1. Pr2Fe2O3Se2 (I4/mmm): PBEsol+DMFT largest local d moment surviving at long times in the paramagnet 3.745 Bohr magnetons, largest unscreened (instantaneous) d-shell local moment 3.783 Bohr magnetons
2. MoO3 (molybdic oxide) (C2): r2SCAN+U, an upper bound stabilisation energy of the polar phase relative to the non-polar reference 24.8 meV per atom
3. CaSi2B2O8 (P-1), (001) face, top layer O, then 2 O, from the bulk band edges: HSE06 surface IP 9.03 eV
4. MgHfZnGa (Pmmm), (010) in-plane biaxial strain of +2.25%: r2SCAN (remark: without LO-TO splitting) highest Γ-point phonon frequency 288 cm^-1